DFT results

r2SCAN+rVV10 shifted to the HSE06 gap predicts that Al2Mg2Te2Se3 (space group P-3m1) has a refractive index at 589 nm (across c) of 2.63 and a refractive index at 589 nm (along c) of 2.64. r2SCAN shifted to the HSE06 gap predicts that rubidium sodium silver hydride (Rb3NaAg2H6) (space group P-3m1) has a refractive index at 589 nm (across c) of 1.85 and a refractive index at 589 nm (along c) of 1.80. r2SCAN shifted to the HSE06 gap gives strontium calcium uranium nitride (Sr3CaU2N6) (space group C2/m) a refractive index at 589 nm (at 7° from c) of 2.58, a refractive index at 589 nm (at 6° from b) of 2.65 and a refractive index at 589 nm (nearly perpendicular to the bc plane) of 2.71. r2SCAN+rVV10 shifted to the HSE06 gap gives Cs2MgCdBi2 intermetallic (space group P-4m2) a refractive index at 589 nm (across c) of 3.82 and a refractive index at 589 nm (along c) of 3.59. r2SCAN shifted to the HSE06 gap predicts that Sm3MnAlS7 (space group P63) has a refractive index at 589 nm (across c) of 2.60 and a refractive index at 589 nm (along c) of 2.65. r2SCAN+rVV10 shifted to the HSE06 gap predicts that silicon phosphide (space group C2/m) has a refractive index at 589 nm (at 26° from a) of 3.18, a refractive index at 589 nm (at 43° from c) of 3.33 and a refractive index at 589 nm (along b) of 3.42. r2SCAN shifted to the HSE06 gap predicts that Rb2CdC2O6 (space group R-3m) has a refractive index at 589 nm (across c) of 1.70 and a refractive index at 589 nm (along c) of 1.55. r2SCAN shifted to the HSE06 gap gives TmNpO4 (space group R-3m) a refractive index at 589 nm (across c) of 2.32 and a refractive index at 589 nm (along c) of 2.35. r2SCAN+U shifted to the HSE06 gap gives CaV3O8 (space group C2/m) a refractive index at 589 nm (at 5° from c) of 2.13, a refractive index at 589 nm (along b) of 2.16 and a refractive index at 589 nm (nearly perpendicular to the bc plane) of 2.22. r2SCAN+U shifted to the HSE06 gap predicts that Mn2CeGe4O12 (space group P4/nbm) has a refractive index at 589 nm (across c) of 1.69 and a refractive index at 589 nm (along c) of 1.64. r2SCAN+U shifted to the HSE06 gap predicts that rubidium uranium oxide (RbU3O9) (space group Cmmm) has a refractive index at 589 nm (along a) of 2.11, a refractive index at 589 nm (along b) of 2.12 and a refractive index at 589 nm (along c) of 2.17. r2SCAN shifted to the HSE06 gap predicts that calcium lanthanum rhodium oxide (Ca3LaRhO6) (space group R-3c) has a refractive index at 589 nm (across c) of 2.12 and a refractive index at 589 nm (along c) of 2.22. r2SCAN shifted to the HSE06 gap predicts that lithium bismuth palladium oxide (LiBiPd2O4) (space group P4/nmm) has a refractive index at 589 nm (across c) of 3.10 and a refractive index at 589 nm (along c) of 2.81. r2SCAN shifted to the HSE06 gap predicts that BaBe2(BO3)2 (space group C2/c) has a refractive index at 589 nm (along a) of 1.65, a refractive index at 589 nm (along b) of 1.69 and a refractive index at 589 nm (perpendicular to the ab plane) of 1.70. r2SCAN+rVV10 shifted to the HSE06 gap gives NbSeI3 (space group C2/c) a refractive index at 589 nm (along b) of 2.92, a refractive index at 589 nm (along c) of 3.47 and a refractive index at 589 nm (perpendicular to the bc plane) of 3.94. r2SCAN+rVV10 shifted to the HSE06 gap gives rubidium lithium plutonium bromide (RbLi2PuBr6) (space group R3) a refractive index at 589 nm (across c) of 1.77 and a refractive index at 589 nm (along c) of 1.76. r2SCAN+rVV10 shifted to the HSE06 gap gives Er7IrI12 (space group R-3) a refractive index at 589 nm (across c) of 3.13 and a refractive index at 589 nm (along c) of 2.48. r2SCAN+rVV10 shifted to the HSE06 gap predicts that cesium barium tin selenide (Cs2BaSn2Se4) (space group C2/m) has a refractive index at 589 nm (at 28° from c) of 2.44, a refractive index at 589 nm (at 56° from a) of 2.65 and a refractive index at 589 nm (along b) of 5.46. r2SCAN shifted to the HSE06 gap gives hafnium titanium oxide (Hf3TiO8) (space group I-42m) a refractive index at 589 nm (across c) of 2.22 and a refractive index at 589 nm (along c) of 2.11. r2SCAN shifted to the HSE06 gap predicts that gadolinium yttrium vanadium oxide (GdY3V4O16) (space group C222) has a refractive index at 589 nm (along a) of 2.20, a refractive index at 589 nm (along b) of 2.02 and a refractive index at 589 nm (along c) of 2.02. r2SCAN shifted to the HSE06 gap gives scandium rhodium oxide (ScRhO3) (space group Cmcm) a refractive index at 589 nm (along a) of 2.68, a refractive index at 589 nm (along b) of 2.67 and a refractive index at 589 nm (along c) of 2.57. r2SCAN+rVV10 shifted to the HSE06 gap predicts that Rb2CdZn2S4 (space group C2/m) has a refractive index at 589 nm (nearly perpendicular to the ab plane) of 2.20, a refractive index at 589 nm (at 4° from a) of 2.27 and a refractive index at 589 nm (along b) of 2.28. r2SCAN+U shifted to the HSE06 gap predicts that cesium rubidium vanadium fluoride (CsRb2V3F12) (space group P-1) has a refractive index at 589 nm (at 10° from c) of 1.49, a refractive index at 589 nm (at 21° from b) of 1.50 and a refractive index at 589 nm (nearly perpendicular to the bc plane) of 1.53. r2SCAN+U+rVV10 shifted to the HSE06 gap gives thallium manganese bromide (Tl3MnBr5) (space group I4/mcm) a refractive index at 589 nm (across c) of 2.29 and a refractive index at 589 nm (along c) of 2.22.